Simulation summary

r2SCAN with spin–orbit coupling gives GaIrCl6 (C2) a r2SCAN band gap with spin-orbit coupling of 2.50 eV.
r2SCAN with spin–orbit coupling predicts that AgPbScF6 (P-31c, no. 163) has a r2SCAN band gap with spin-orbit coupling of 3.41 eV.